Calculated properties

compound & symmetry & theory & ΔHf [eV atom⁻¹] \\
\hline
H2 Li1 N1 Sr2 & Pnma & r2SCAN & -0.6 \\
Hf5 Se3 Zr1 & R3 & rVV10 & -0.7 \\